DFT results

compound  space group  system  theory  result  lab value
NiTa$_{3}$Nb$_{2}$N$_{6}$  P$\bar{6}$m2, No. 187  double counting: fixed, bands: r2scan, kelvin: 600  r2SCAN+DMFT at 600 K with a fixed double counting, paramagnetic  DMFT gap in the paramagnetic phase 0.0 eV; mass renormalisation factor within DMFT 1.30; maximum persistent local magnetic moment along one axis in the paramagnetic state (DMFT) 0.30 μB; largest DMFT instantaneous local moment m$_{inst}$ along the spin quantisation axis 1.57 μB  -
YFe$_{2}$SiC  Cmcm, No. 63  double counting: fixed, bands: r2scan, kelvin: 600  r2SCAN+DMFT at 600 K with a fixed double counting, paramagnetic  DMFT gap in the paramagnetic phase 0.0 eV  YFe2SiC (Cmcm): band gap 0 eV (a metal, no gap)